DFT results

| crystal | space group | functional | result |
|---|---|---|---|
| ZrSbH | P-6m2, No. 187 | r2SCAN | N(EF) including spin-orbit coupling 0.004 per eV per atom |
| Zr3PtAl3Si2 | P-62m, No. 189 | r2SCAN | N(EF) including spin-orbit coupling 0.63 per eV per atom; atomization energy per atom with SOC 5.52 eV atom⁻¹ |
| Ta2V3Ge | P63/mmc, No. 194 | r2SCAN | N(EF) including spin-orbit coupling 1.14 per eV per atom |
| NbVW4 | P4/mmm, No. 123 | r2SCAN | N(EF) including spin-orbit coupling 0.44 per eV per atom; atomization energy per atom with SOC 6.95 eV atom⁻¹ |
| Ca4PtGa | C2/c | r2SCAN | N(EF) including spin-orbit coupling 0.64 per eV per atom |
| Sc3Te | P4/mmm | r2SCAN | N(EF) including spin-orbit coupling 0.90 per eV per atom |
| Hf2Zr4Ti | C2/m | r2SCAN | N(EF) including spin-orbit coupling 1.37 per eV per atom; atomization energy per atom with SOC 5.49 eV atom⁻¹ |
| TaNb2Sn | P42/mmc, No. 131 | r2SCAN | N(EF) including spin-orbit coupling 1.06 per eV per atom |
| Sc8AsP3Te4 | R-3m, No. 166 | r2SCAN | N(EF) including spin-orbit coupling 0.45 per eV per atom |
| SrCaIrO6 | P-31c, No. 163 | r2SCAN | N(EF) including spin-orbit coupling 0.46 per eV per atom |
| HfPtCu | I4mm, No. 107 | r2SCAN | N(EF) including spin-orbit coupling 0.33 per eV per atom; atomization energy per atom with SOC 5.80 eV atom⁻¹ |
| FePt5 | P-62m, No. 189 | r2SCAN | N(EF) including spin-orbit coupling 0.71 per eV per atom; atomization energy per atom with SOC 5.19 eV atom⁻¹ |
| TiTa4Se8 | P63/mmc | r2SCAN | N(EF) including spin-orbit coupling 0.34 per eV per atom |
| NiPt3 | I4/mmm, No. 139 | r2SCAN | N(EF) including spin-orbit coupling 1.35 per eV per atom; atomization energy per atom with SOC 5.06 eV atom⁻¹ |
| Ti2Rh3Ir3 | Pmmm | r2SCAN | N(EF) including spin-orbit coupling 0.70 per eV per atom; atomization energy per atom with SOC 6.26 eV atom⁻¹ |
| Fe3CoPt12 | P4/mmm, No. 123 | r2SCAN | N(EF) including spin-orbit coupling 0.78 per eV per atom; atomization energy per atom with SOC 5.25 eV atom⁻¹ |